With vdW-DF3-opt1, we obtain for V₂GaC [#166] a volume of the unit cell (hexagonal axes, Z = 3) of 141.3 Å³.

With MACE-MPA-0+D3(BJ) (machine-learned potential), we obtain for Ag₂InGaO₄ [#164] a unit cell volume of 108.7 Å³, a number of atoms in the cell of 8 and a volume per atom of 13.59 Å³.

Calculations on Co₂NiGa₃ [#65] with r²SCAN yield a unit cell volume (12 atoms) of 141.5 Å³.

Calculations on BaCdF₄ [#63] with r²SCAN yield a volume of the conventional unit cell (Z = 4) of 433.6 Å³ and a volume per atom of 18.06 Å³.

With PBEsol, we obtain for perovskite potassium magnesium fluoride [#221] a volume of the unit cell (5 atoms) of 63.60 Å³.

Calculations on Y₂CrO₄ [#139] with r2SCAN+U yield a unit cell volume of 177.1 Å³, a number of atoms in the cell of 14 and a volume per atom of 12.65 Å³.

With MS-PBEl, we obtain for Ga₂SbP [#115] a volume of the unit cell of 98.90 Å³ and a number of formula units Z of 1.

With PBEsol, we obtain for Ag2ZnSiSeS3 [P1] a conventional cell volume (Z = 1) of 167.3 Å³.

With PBEsol, we obtain for RuCu2Al [Fm-3m] a unit-cell volume of 200.9 Å³, a number of atoms in the cell of 16 and a volume per atom of 12.56 Å³.

With PBEsol, we obtain for potassium hexafluoroosmate(V) (KOsF₆) [#148] a unit cell volume (hexagonal axes, 24 atoms) of 369.1 Å³.

With r²SCAN, we obtain for AuSn2Sb3 [Cc] a volume of the conventional unit cell (24 atoms) of 811.6 Å³.

Calculations on Na₃AgO [#221] with PBE yield a volume of the unit cell (Z = 1) of 101.6 Å³ and a volume per atom of 20.32 Å³.

With PBEsol, we obtain for Co₃AgAl₃ [#107] a unit cell volume (14 atoms) of 183.9 Å³.

Calculations on TiAg [#74] with PBEsol yield a cell volume V (16 atoms) of 264.8 Å³ and a volume per atom of 16.55 Å³.

With PBEsol, we obtain for InGaAl₃P₅ [#160] a unit cell volume (hexagonal axes, 30 atoms) of 639.8 Å³ and a volume per atom of 21.33 Å³.

With r²SCAN, we obtain for Cs2Sn2Br5I [Amm2] a unit-cell volume of 823.2 Å³ and a number of formula units Z of 2.

With N12, we obtain for Sn2PbO6 [Cm] a volume of the unit cell (18 atoms) of 241.3 Å³.

With r2SCAN+rVV10, we obtain for PbGe6O14 [C2/m] a cell volume of 408.7 Å³ and a number of atoms in the cell of 42.

With PET-OMat-S (machine-learned potential), we obtain for RhCu2Al3 [P-3m1] a unit cell volume (Z = 1) of 80.10 Å³.

With r²SCAN, we obtain for NaMgAlP₂ [#14] a cell volume V of 414.0 Å³ and a number of atoms in the cell of 20.

Calculations on ScGe₂SbS₅ [#156] with rev-vdW-DF2 yield a cell volume V of 192.2 Å³ and a number of atoms in the cell of 9.

With HSE06, we obtain for vanadium(III) sulfide (V₂S₃) [#167] a volume of the unit cell (hexagonal axes, Z = 6) of 450.0 Å³.

With MACE-MPA-0 (machine-learned potential), we obtain for Au₃AgZn₂ [#123] a cell volume of 100.9 Å³ and a number of formula units Z of 1.

Calculations on NaMoO₂ [#166] with PBE yield a conventional cell volume (hexagonal axes) of 127.9 Å³, a number of atoms in the cell of 12 and a volume per atom of 10.66 Å³.